Computed values

- La4Ru3C5 (C2/m): r2SCAN PDOS(EF) of lanthanum 5d orbitals per eV per atom of La 0.44, PDOS(EF) of lanthanum 4f orbitals per eV per atom of La 0.059, PDOS(EF) of ruthenium 4d orbitals per eV per atom of Ru 0.66, PDOS(EF) of carbon 2p orbitals per eV per atom of C 0.15
- Sn3Mg6Ca2 (P-62m, no. 189): r2SCAN PDOS(EF) of calcium 3d orbitals per eV per atom of Ca 0.35, PDOS(EF) of tin 5s orbitals per eV per atom of Sn 0.013, PDOS(EF) of tin 5p orbitals per eV per atom of Sn 0.30
- Al3CuCa3Si2 (P-62m, no. 189): r2SCAN PDOS(EF) of calcium 3d orbitals per eV per atom of Ca 0.14, PDOS(EF) of copper 3d orbitals per eV per atom of Cu 0.11, PDOS(EF) of aluminum 3p orbitals per eV per atom of Al 0.19, PDOS(EF) of silicon 3p orbitals per eV per atom of Si 0.19
- BaLaRh2Sb2 (P-3m1): r²SCAN+rVV10 PDOS(EF) of barium 5d orbitals per eV per atom of Ba 0.34, PDOS(EF) of lanthanum 5d orbitals per eV per atom of La 0.41, PDOS(EF) of lanthanum 4f orbitals per eV per atom of La 0.085, PDOS(EF) of rhodium 4d orbitals per eV per atom of Rh 0.98, PDOS(EF) of antimony 5s orbitals per eV per atom of Sb 0.025, PDOS(EF) of antimony 5p orbitals per eV per atom of Sb 0.72
- Hf6BAs2 (P-62m, no. 189): r2SCAN PDOS(EF) of hafnium 5d orbitals per eV per atom of Hf 0.32, PDOS(EF) of boron 2p orbitals per eV per atom of B 0.029, PDOS(EF) of arsenic 4s orbitals per eV per atom of As 0.002, PDOS(EF) of arsenic 4p orbitals per eV per atom of As 0.031
- Ca3LaSn12 (P4/mmm): r2SCAN PDOS(EF) of calcium 3d orbitals per eV per atom of Ca 0.25, PDOS(EF) of lanthanum 5d orbitals per eV per atom of La 0.40, PDOS(EF) of lanthanum 4f orbitals per eV per atom of La 0.18, PDOS(EF) of tin 5s orbitals per eV per atom of Sn 0.050, PDOS(EF) of tin 5p orbitals per eV per atom of Sn 0.34
- YZrTe4 (P2/m): r²SCAN+rVV10 PDOS(EF) of yttrium 4d orbitals per eV per atom of Y 0.16, PDOS(EF) of zirconium 4d orbitals per eV per atom of Zr 0.18, PDOS(EF) of tellurium 5s orbitals per eV per atom of Te 0.006, PDOS(EF) of tellurium 5p orbitals per eV per atom of Te 0.51
- ZnMg3Li6 (P2_1/m, no. 11): r2SCAN PDOS(EF) of zinc 3d orbitals per eV per atom of Zn 0.003
- Ga3ZnSb4 (I-42m, no. 121): r²SCAN+rVV10 PDOS(EF) of zinc 3d orbitals per eV per atom of Zn 0.023, PDOS(EF) of gallium 4s orbitals per eV per atom of Ga 0.008, PDOS(EF) of gallium 4p orbitals per eV per atom of Ga 0.13, PDOS(EF) of antimony 5s orbitals per eV per atom of Sb 0.009, PDOS(EF) of antimony 5p orbitals per eV per atom of Sb 0.44
- Zr6Cu5Al (Immm): r2SCAN PDOS(EF) of zirconium 4d orbitals per eV per atom of Zr 0.96, PDOS(EF) of copper 3d orbitals per eV per atom of Cu 0.16, PDOS(EF) of aluminum 3p orbitals per eV per atom of Al 0.54
- V8Os (I4/mmm): r2SCAN PDOS(EF) of vanadium 3d orbitals per eV per atom of V 1.19, PDOS(EF) of osmium 5d orbitals per eV per atom of Os 0.25
- Mg14YSi (Amm2, no. 38): r2SCAN PDOS(EF) of yttrium 4d orbitals per eV per atom of Y 0.98, PDOS(EF) of silicon 3p orbitals per eV per atom of Si 0.37